Task: estimate the DFT-HSE06 result for SrCaCdSb2 [No. 36].
Answer: unit cell volume (Z = 4) 631.2 Å³ and volume per atom 31.56 Å³

Q: What does r2SCAN+D3(BJ)-ATM give for 3R-tungsten(IV) sulfide?
A: The unit cell volume (hexagonal axes) is 163.8 Å³, the number of atoms in the cell is 9 and the volume per atom is 18.20 Å³.